According to DFT-r2SCAN, BaAu2Ga5 in C2/m has an Im ε_inter at ħω = 3 eV of 13 and an Im ε_inter at ħω = 5 eV of 4.5.
According to DFT-r2SCAN, Zr2ZnAl3 in R-3m has an Im ε_inter at ħω = 0.5 eV of 43, an Im ε_inter at ħω = 0.75 eV of 33, an Im ε_inter at ħω = 1 eV of 31, an Im ε_inter at ħω = 1.25 eV of 29, an Im ε_inter at ħω = 1.5 eV of 28 and an Im ε_inter at ħω = 2 eV of 29.
According to DFT-r2SCAN, Ti2RhPtCu2Al2 in P-4m2 has an Im ε_inter at ħω = 0.5 eV of 6.3, an Im ε_inter at ħω = 0.75 eV of 2.2, an Im ε_inter at ħω = 1 eV of 16, an Im ε_inter at ħω = 1.25 eV of 44, an Im ε_inter at ħω = 1.5 eV of 31 and an Im ε_inter at ħω = 2 eV of 20.
At the DFT-r2SCAN level, Zr2Ni4InAl in P-3m1 shows an Im ε_inter at ħω = 3 eV of 16 and an Im ε_inter at ħω = 5 eV of 9.4.
At the DFT-r2SCAN level, Sr2Pd6InSi in C2/m shows an Im ε_inter at ħω = 3 eV of 10 and an Im ε_inter at ħω = 5 eV of 3.9.
At the DFT-r2SCAN level, YMgNi2In4 in Amm2 shows an Im ε_inter at ħω = 0.5 eV of 70, an Im ε_inter at ħω = 0.75 eV of 44, an Im ε_inter at ħω = 1 eV of 40, an Im ε_inter at ħω = 1.25 eV of 23, an Im ε_inter at ħω = 1.5 eV of 20 and an Im ε_inter at ħω = 2 eV of 21.
According to DFT-r2SCAN, HfTiSnC in P-3m1 has an Im ε_inter at ħω = 0.5 eV of 35, an Im ε_inter at ħω = 0.75 eV of 33, an Im ε_inter at ħω = 1 eV of 22, an Im ε_inter at ħω = 1.25 eV of 18, an Im ε_inter at ħω = 1.5 eV of 18 and an Im ε_inter at ħω = 2 eV of 16.
According to DFT-r2SCAN, Sr3In2GeSi in Imm2 has an Im ε_inter at ħω = 0.5 eV of 6.2, an Im ε_inter at ħω = 0.75 eV of 7.6, an Im ε_inter at ħω = 1 eV of 11, an Im ε_inter at ħω = 1.25 eV of 11, an Im ε_inter at ħω = 1.5 eV of 12 and an Im ε_inter at ħω = 2 eV of 13.
At the DFT-r2SCAN level, La2RuAu in Amm2 shows an Im ε_inter at ħω = 0.5 eV of 28, an Im ε_inter at ħω = 0.75 eV of 34, an Im ε_inter at ħω = 1 eV of 44, an Im ε_inter at ħω = 1.25 eV of 35, an Im ε_inter at ħω = 1.5 eV of 26 and an Im ε_inter at ħω = 2 eV of 18.
According to DFT-r2SCAN, Nb4Pt in C2/m has an Im ε_inter at ħω = 3 eV of 20 and an Im ε_inter at ħω = 5 eV of 13.
According to DFT-r2SCAN, NiRu3As4 in Pm has an Im ε_inter at ħω = 0.5 eV of 27, an Im ε_inter at ħω = 0.75 eV of 30, an Im ε_inter at ħω = 1 eV of 30, an Im ε_inter at ħω = 1.25 eV of 25, an Im ε_inter at ħω = 1.5 eV of 21 and an Im ε_inter at ħω = 2 eV of 20.
According to DFT-r2SCAN, Y3Mg3CuAuGa in P-6 has an Im ε_inter at ħω = 0.5 eV of 45, an Im ε_inter at ħω = 0.75 eV of 49, an Im ε_inter at ħω = 1 eV of 38, an Im ε_inter at ħω = 1.25 eV of 25, an Im ε_inter at ħω = 1.5 eV of 24 and an Im ε_inter at ħω = 2 eV of 21.